Calculated properties

Calculations on AuZn deposited on diamond(001) with r²SCAN yield an interface energy of 4.26 J/m².
Calculations on Pm-3m TmTl(100) on C2/m Ga2O3(100) with r2SCAN+rVV10 yield a shortest distance across of 2.01 Å and an interface dipole of -0.51 eV.